| Formula | Space group | Method | Result | experiment |
|---|---|---|---|---|
| La<sub>3</sub>Sc | Pm-3m | r2SCAN+rVV10 | atomic volume 33.0 Å³/atom | - |
| NiMnF<sub>6</sub> | R-3 | r2SCAN+U | maximum local magnetic moment 2.56 μB; saturation magnetization 0.64 T; magnetic energy difference ΔE = E<sub>other</sub> − E<sub>FM</sub> (lowest-energy other order) 5 meV per magnetic atom | saturation moment per atom = 0.569 μB (LiSbF6 type, 4.2 K, magnetization vs 1/H) |
| CdSbAsO6 | P312 | a calculation of effective masses (r2SCAN on HSE06's structure, without spin-orbit coupling) | direction-averaged hole mass 4.74 m0; electron DOS mass 0.28 m0; lightest principal electron mass 0.26 m0; heaviest principal electron mass 0.32 m0; CB to CB+1 separation ΔE at the CBM k-point 3.76 eV; DOS effective mass m<sub>d</sub>* for holes 8.68 m0 | - |
| Na3IrCl6 | No. 163 | r²SCAN | magnetic moment 0.00 μB per atom | - |
| Cs2HF | P4/mmm | GGA-PBEsol | bulk modulus B 17 GPa | - |
| LiBO2 | Cmc21 | r²SCAN | density 2.24 g/cm^3; cohesive energy 5.85 eV atom⁻¹ | LiBO2 (phase not stated): density = 2.18 g/cm³ (298 K, monoclinic) |
| SrMn<sub>2</sub>O<sub>4</sub> | C222<sub>1</sub> | r2SCAN+U+rVV10 | density 5.32 g/cm^3 | - |
| Lu2H2TeSe | Pmc21 | r²SCAN | density 9.06 g/cm^3; energy above the convex hull of competing phases 20 meV atom⁻¹; cohesive energy 4.36 eV atom⁻¹ | - |